{"compound": "Mn3Co4Sb", "space_group": "I4/mmm", "method": "r²SCAN", "elastic modulus c11 [GPa]": 356, "elastic modulus c12 [GPa]": 75.2, "elastic modulus c13 [GPa]": 144, "elastic modulus c33 [GPa]": 289, "elastic modulus c44 [GPa]": 146, "elastic modulus c66 [GPa]": 72.8}